First-principles data

Li3MgOsO5 (C2/c, No. 15)
functional: r2SCAN meta-GGA
volume of the unit cell: 360.0 Å³
number of atoms in the cell: 40
volume per atom: 9.000 Å³